Calculated properties

ordered SrMg0.5Zn0.5Ag (space group Ibam) by r2SCAN => atomic volume 27 Å³ per atom
LiHfZrIr2CuSn2 (space group R3m) by r2SCAN+rVV10 => atomic volume 17 Å³ per atom
Cu3GeO4 (space group Pmn21) by r2SCAN => phonon free energy at 50 K 55 meV/atom, phonon free energy at 100 K 52 meV/atom, phonon free energy at 200 K 39 meV/atom, phonon free energy at 298 K 16 meV/atom, phonon free energy at 600 K -90 meV/atom, phonon free energy at 1000 K -288 meV/atom
CaLa2Au8 (space group C2/m) by r2SCAN => average Bader volume per Ca atom 14.8 Å3, average Bader volume per La atom 19.7 Å3, average Bader volume per Au atom 24.4 Å3